Formula; Space group; Method; Remark; Result
LiSe₂; Pa3̄, no. 205; r2SCAN+D4; -; unit cell volume (12 atoms) 255.6 Å³
Al₄Y₃LaO₁₂; Im3̄m, no. 229; PBEsol; -; cell volume (40 atoms) 404.1 Å³
PbTe₂; I4/mcm, no. 140; SevenNet-0 (machine-learned potential); -; "unit cell volume 409.9 Å³; number of atoms in the cell 12; volume per atom 34.16 Å³"
Bi₅GaIn₄; R3m, no. 160; PET-MAD-S 1.6 (machine-learned potential); -; cell volume V (hexagonal axes, 30 atoms) 1114 Å³
KScO2; R-3m; PET-OMAD-S (machine-learned potential); -; cell volume V (hexagonal axes, 12 atoms) 161.1 Å³
inverse perovskite AlSc₃C; -; PBEsol; -; conventional cell volume (Z = 1) 89.39 Å³
HfCuLiBr₆; R3, no. 146; SevenNet-0 (machine-learned potential); -; cell volume V (hexagonal axes, Z = 3) 852.1 Å³
AlRu₂Nb₂; C2/m, no. 12; r²SCAN; -; "cell volume 163.1 Å³; number of formula units Z 2"
Ga₂MgO₄; Pnma, no. 62; PBEsol; -; "unit-cell volume (28 atoms) 266.5 Å³; volume per atom 9.518 Å³"
Ge3Hf3N8; Pm; PBEsol; -; "unit-cell volume 197.4 Å³; number of atoms in the cell 14"
CoFe; R3̄m, no. 166; PBEsol; -; "conventional cell volume (hexagonal axes) 64.07 Å³; number of atoms in the cell 6"
diamond cubic Si; Fd-3m; PBEsol; -; "unit cell volume 162.3 Å³; number of atoms in the cell 8"
NaCl-type GaN; -; GFN1-xTB (tight binding); -; cell volume V (Z = 4) 88.03 Å³
SnCa₄O₅; I4, no. 79; r2SCAN+rVV10; -; unit cell volume (Z = 2) 283.6 Å³
thortveitite-type Mg₂As₂O₇; -; r2SCAN+U; -; "unit cell volume (Z = 2) 259.8 Å³; volume per atom 11.81 Å³"
Au₆NiMg₉; Pm3̄m, no. 221; r²SCAN; -; unit cell volume (Z = 1) 277.9 Å³
WTe2; Pmn21; PBE+D3(BJ); -; "volume of the conventional unit cell 296.7 Å³; number of formula units Z 4"
Mg8CoAg2; Immm; r²SCAN; -; "unit cell volume (Z = 2) 428.1 Å³; volume per atom 19.46 Å³"
GaZnLa; C2/m, no. 12; PBEsol; -; "volume of the unit cell 259.6 Å³; number of formula units Z 4"
MoZrSi₂; Pmm2, no. 25; SevenNet-l3i5 (machine-learned potential); doubtful: it relaxed to a cell whose proportions differ from the given one's by over 8%; cell volume V (4 atoms) 67.28 Å³
Ba3CaPo2S3; P63/mcm; r²SCAN; -; "cell volume V 598.7 Å³; number of atoms in the cell 18"
Cu₂Cs₆Si₂Te₇Se; Pm, no. 6; r²SCAN; -; "volume of the unit cell 748.4 Å³; number of atoms in the cell 18"
Bi₄Pt₃Nd₃; R3m, no. 160; r²SCAN; -; "conventional cell volume (hexagonal axes) 839.4 Å³; number of atoms in the cell 30; volume per atom 27.98 Å³"
zircon-type CrSmO₄; -; r²SCAN; -; "unit cell volume (Z = 4) 332.4 Å³; volume per atom 13.85 Å³"